| Compound | Symmetry | Functional | Result |
|---|---|---|---|
| In6Bi2SbSe3 | C2/m | DFT-PBEsol | unit cell volume 642.5 Å³; number of formula units Z 2; volume per atom 26.77 Å³ |
| In5N3As2 | I4/mmm | DFT-r2SCAN | unit cell volume (20 atoms) 353.0 Å³ |